Calculated properties

When Si-site Bi in Ti5Ge2Si in Fmmm (1 in 4) is calculated with DFT (PBEsol), the substitution energy E_sub is 1.04 eV.
When Hf substituting for Ta (site 2 of 4) in Ta2NbCN2 in Cm (1 in 12) is calculated with PET-OMAD-S (machine-learned potential), the substitution energy E_sub is 0.13 eV.
When Bi-site vanadium in SrBi2O6 in P-31m (1 in 6) is calculated with r2SCAN+rVV10, the substitution energy E_sub is -4.92 eV.
We ran DFT (PBEsol) on Zr-site Ta (site 2 of 2) in ScHfZr2 in Pnma (1 in 16) and found that its substitution energy E_sub is 0.55 eV.
When Ti-site Pb in Ti2GaC MAX phase (1 in 16) is calculated with PET-MAD-S 1.6 (machine-learned potential), the substitution energy E_sub is 4.71 eV.
We ran DFT (r2SCAN) on Mn substituting for Cu (next to 8 Al, 5 Cu and 1 Ni) in CoNi2Cu2Al5 in P4mm (1 in 8) and found that its substitution energy E_sub is -0.03 eV.
When As substituting for Sb in CdInSbTe in R3m (1 in 7) is calculated with r2SCAN+D3(BJ)-ATM+SOC (remark: doubtful: it includes the strain energy of another functional's geometry), the substitution energy E_sub is -0.21 eV.
When Ge-site Ga in copper germanium telluride (Cu2GeTe3) in Cc (1 in 6) is calculated with DFT (r2SCAN), the substitution energy E_sub is -1.06 eV.
We ran vdW-DF-cx on Lu substituting for Sc in YScIn2N4 in C2/m (1 in 4) (remark: doubtful: it includes the strain energy of another functional's geometry) and found that its substitution energy E_sub is 0.12 eV.
When Ni-site Fe (11-fold site) in Ni2Sn in P6_3/mmc (1 in 24) is calculated with r2SCAN+rVV10 (remark: doubtful: it includes the strain energy of another functional's geometry), the substitution energy E_sub is 1.06 eV.
When P-site Si (site 3 of 4) in In5Ga2P4As3 in Cm (1 in 12) is calculated with DFT (r2SCAN), the substitution energy E_sub is 1.87 eV.
We ran DFT (r2SCAN) on Pb substituting for In in MnRh2In in Fm-3m (1 in 8) (remark: not the ground state) and found that its substitution energy E_sub is 0.63 eV.
When Sr-site Na in Ba3Sr2In4 in P-3m1 (1 in 8) is calculated with DFT (PBEsol), the substitution energy E_sub is 0.76 eV.
When Nb-site W in Nb2Pd in Fmmm (1 in 18) is calculated with DFT (PBEsol), the substitution energy E_sub is 0.33 eV.
When Pd-site In (site 3 of 3) in Pd5Sn in C2/m (1 in 30) is calculated with optB88-vdW (remark: doubtful: it includes the strain energy of another functional's geometry), the substitution energy E_sub is -0.30 eV.
When Sb substituting for Te (site 3 of 3) in Ag2AlTe3 in Cc (1 in 18) is calculated with r2SCAN+SOC (remark: doubtful: it includes the strain energy of another functional's geometry), the substitution energy E_sub is 0.93 eV.